Computed values

Task: estimate the r2SCAN meta-GGA result for VWMn4 in F-43m.
Answer: hull distance 222 meV/atom, atomisation energy per atom 4.12 eV atom⁻¹, DOS at the Fermi level 0.97 per eV per atom, unenhanced Sommerfeld coefficient γ 13.74 mJ/(mol K²), ρ 9.91 g/cm^3 and E_form (SOC) 0.145 eV atom⁻¹

Task: estimate the PET-MAD, harmonic, on a structure that the potential relaxed and DFT didn't result for In2GeSe5 in Cmc2_1, #36.
Answer: upper-to-lower edge frequency ratio of the lowest phonon band gap (machine-learning potential, 1 if no gap) 1.06, zero-point energy from a machine-learned potential 25.8 meV/atom and vibrational entropy at 298 K by a learned potential 326.4 J/(mol K)

Task: estimate the PBEsol+DMFT result for Ba3RuSb2O6 in P-3m1.
Answer: Sommerfeld constant 6.82 mJ/(mol K²)

Task: estimate the r2SCAN meta-GGA result for Ca5P8 in C2/m.
Answer: volume V at room temperature 22.80 Å³ per atom, ρ(300 K) 2.51 g/cm^3, static bulk modulus B_0 56 GPa, bulk modulus at 0 K 55 GPa, bulk modulus at room temperature 53 GPa and heat capacity C_p at room temperature 291 J/(mol K)

Q: What does r2SCAN meta-GGA give for La3RhPd2InSn2 in Amm2, #38?
A: The hull distance is 7 meV/atom, the atomisation energy per atom is 4.76 eV atom⁻¹, the DOS at the Fermi level is 0.65 per eV per atom, the unenhanced Sommerfeld coefficient γ is 13.86 mJ/(mol K²), the ρ is 8.42 g/cm^3 and the E_form (SOC) is -0.944 eV atom⁻¹.

Measurements on BaSi2O5 (Pnma) find a standard entropy of 36.8 cal/(mol K) (298 K).
Q: What does r2SCAN meta-GGA give for BaSi2O5 in Pnma?
A: The S_vib at 50 K is 14.4 J/(mol K), the S_vib at 100 K is 44.8 J/(mol K), the S_vib at 200 K is 101.6 J/(mol K), the S_vib at 298 K is 148.8 J/(mol K), the S_vib at 600 K is 256.8 J/(mol K) and the S_vib at 1000 K is 349.6 J/(mol K).

Task: estimate the PBEsol+DMFT result for TiAl2 in I41/amd (-0.75% biaxial strain in the (001) plane).
Answer: Sommerfeld constant 2.469 mJ/(mol K²)

Q: What does r2SCAN meta-GGA give for Y3RuPt2In2Sn in Amm2, #38?
A: The hull distance is 10 meV/atom, the atomisation energy per atom is 5.18 eV atom⁻¹, the DOS at the Fermi level is 0.62 per eV per atom, the unenhanced Sommerfeld coefficient γ is 13.14 mJ/(mol K²), the ρ is 9.53 g/cm^3 and the E_form (SOC) is -0.941 eV atom⁻¹.

Q: What does PET-OMAD-S (machine-learned potential) give for half-Heusler ZrRhSb?
A: The wavenumber of the lowest-lying optical phonon at the Brillouin zone centre (negative if imaginary) is 178.8 cm-1, the isotropically averaged linear thermal expansion coefficient (TEC) at room temperature is 8.048 ×10⁻⁶ K⁻¹, the Grüneisen parameter at room temperature is 1.697, the heat capacity at constant pressure (300 K) is 71.82 J/(mol K) and the entropy at 298.15 K is 99.84 J/(mol K).

Task: estimate the PBEsol+DMFT result for Ti2GaN in R-3m, #166 (shear strain of +2.25% between the [1-100] and [0001] directions).
Answer: Sommerfeld constant 5.232 mJ/(mol K²)

In the lab, CoS2 (Pa-3) shows a heat capacity of 68.2 J/(mol K) (cattierite, 298 K).
Task: estimate the r2SCAN meta-GGA result for cattierite (CoS2).
Answer: heat capacity at 50 K and constant volume 6.0 J/(mol K), heat capacity at 100 K and constant volume 27.9 J/(mol K), heat capacity at 200 K and constant volume 55.2 J/(mol K), heat capacity at 298 K and constant volume 64.8 J/(mol K), heat capacity at 600 K and constant volume 72.0 J/(mol K) and heat capacity at 1000 K and constant volume 73.8 J/(mol K)

Task: estimate the r2SCAN meta-GGA result for Cu2Au5Ga2 in C2/m, #12.
Answer: hull distance 43 meV/atom, atomisation energy per atom 3.48 eV atom⁻¹, DOS at the Fermi level 0.26 per eV per atom, unenhanced Sommerfeld coefficient γ 5.58 mJ/(mol K²), ρ 14.19 g/cm^3 and E_form (SOC) -0.091 eV atom⁻¹